Simulation summary

At the DFT-r2SCAN level, ordered In0.25Al0.75P0.75Sb0.25 in Pmm2 (remark: doubtful) shows a m_h* (harmonic average over directions) of 0.288 m_0.

At the DFT-r2SCAN level, TiCu2 in I4/mmm shows a real relative permittivity (n² − k²) at 633 nm of 4.0 and an optical dielectric constant (imaginary part, 633 nm) of 21.

At the DFT-r2SCAN level, HfIr2Si2 in I4/mmm shows a bulk resistivity times mean free path along the axis where the product is largest of 17.0 ×10⁻¹⁶ Ω m².

According to r²SCAN with HSE06 band edges, O vacancy in ScTiSbO6 in P-31c (remark: further charges may be stable) has a charge-state transition level (0/2+) referenced to the VBM of 2.40 eV and a charge-state transition level (0/2+) under the CBM of 2.03 eV.

At the DFT-r2SCAN level, Ba2Fe2As2N in C2/m shows an effective mass of electrons at an angle of 7° to the normal of the ab plane of 0.89 m_0, an electron effective mass along b of 1.8 m_0 and an electron effective mass along a direction 7° from [100] of 1.9 m_0.

At the DFT-r2SCAN level, NaBa2AgBr6 in R3 shows a lowest q = 0 optical phonon frequency ν_opt (minus sign if imaginary) of 43.80 1/cm, an average high-frequency dielectric constant of 3.126, a long-wavelength refractive index n_∞ averaged over polarisation directions of 1.768 and a n_e − n_o of -0.022.

At the DFT-r2SCAN level, LiCuNpO4 in Imma shows a DOS at the Fermi level (SOC included) of 0.14 per eV per atom.

At the DFT-r2SCAN level, a silver atom occupying a magnesium lattice site (next to 3 Mg, 1 Pd and 3 Rh) in Mg6Rh2Pd in P-3m1 (site fraction 1/24) shows an electronic DOS in a window of about ±0.4 eV centered on the Fermi energy of 0.297 states/eV per atom.

According to AM05, NbCo2B4 in Immm (remark: doubtful: it includes the strain energy of another functional's geometry) has a formation energy of -0.62 eV atom⁻¹.

At the DFT (LDA) level, NbNiPt in C2/c (biaxially strained by +1.5% in the (001) plane) shows a calculated energy gap of 0.00 eV.

According to RPA, rock-salt LiBr in Fm-3m (based on the r2SCAN crystal structure) has a formation energy of -1.78 eV atom⁻¹. Experimentally, it has a formation enthalpy of -83.9 kcal/mol, or -1.82 eV/atom (NaCl type, 298 K).

According to r²SCAN+rVV10, a Ni (001)/β-gallia-type Ga2O3 (010) stack has an interfacial spacing d of 1.64 Å.

At the DFT-r2SCAN level, alpha-NbO2 shows a hole Fröhlich parameter α_h of 3.11 and an averaged LO-phonon energy E_LO of 60 meV.

At the DFT-r2SCAN level, the (100) surface of ZrSnTe in P4/nmm (ending in half a plane of ZrSnTe over ZrSnTe) shows a γ_surf of 0.91 J/m².

According to PET-MAD-S 1.6 (machine-learned potential), YPdGeSi in Cmcm has a V/N of 18.5 A^3/atom.

At the DFT-r2SCAN level, Ga3AlN4 in P-43m shows an elastic constant C11 of 291 GPa, an elastic constant C12 of 156 GPa and an elastic constant C44 of 168 GPa.

According to r²SCAN+rVV10, C8H20N14Ni in P-1 has a calculated energy gap of 0.80 eV.

According to r²SCAN+U, SnV2(P2O7)2 in P1 has a magnitude of the spin contribution to the vanadium magnetic moment in the presence of SOC of 1.53 Bohr magnetons and a total spin magnetic moment with spin-orbit coupling of 4.00 μB per formula unit.

At the DFT (LDA) level, ordered Ge0.1Si0.9 in R3m shows a m_h* (harmonic average over directions) of 0.203 m_0.

According to optB86b-vdW, In2Al5N4As3 in Cm has an electronic DOS in a window of about ±0.4 eV centered on the Fermi energy of 0.104 states/eV per atom.

At the PET-OMat-S (machine-learned potential) level, TaRe2S4Se2 in P3m1 (remark: doubtful: it includes the strain energy of another functional's geometry) shows a formation energy of -0.43 eV atom⁻¹.

According to r²SCAN with HSE06 band edges, an oxygen atom occupying an arsenic lattice site in CdGeAsP in I212121 (in the growth limit that most favours this defect) has a defect formation energy of the +1 charge state for E_F at the valence band edge of 1.50 eV, a defect formation energy of the 0 charge state for E_F at the valence band edge of 2.32 eV and a defect formation energy of the -1 charge state for E_F at the valence band edge of 2.52 eV.

At the DFT-r2SCAN level, Sc4TiZn5 in P4/mmm shows a plasma frequency of 3.50 eV, an rms electron group velocity at E_F of 3.58 ×10⁵ m/s, a figure of merit ρ_0λ of 15.3 ×10⁻¹⁶ Ω m², a minimum unscreened plasma frequency of 3.30 eV, a maximum plasma frequency of 3.60 eV and an electrical resistivity times electron mean free path (ρ·λ) for transport along the best axis of 14.7 ×10⁻¹⁶ Ω m².

According to DFT-r2SCAN, LaPdSbO6 in P312 has a maximum phonon wavenumber of 686 1/cm, a maximum longitudinal phonon frequency at the Gamma point of 683 1/cm, an average phonon wavenumber of 368 1/cm, a Debye temperature from the first moment of the phonon density of states of 707 K, a largest phonon band gap of 135 1/cm and a vibrational energy at 0 K of 68.5 meV/atom.